Calculated properties

r2SCAN+U predicts that LiFe$_{5}$O$_{8}$ in R3m has a conventional cell volume (hexagonal axes) of 882.0 Å³ and a number of formula units Z of 6.
N12 predicts that Sc$_{2}$InAlN$_{4}$ in P2/m has a conventional cell volume of 85.45 Å³ and a number of formula units Z of 1.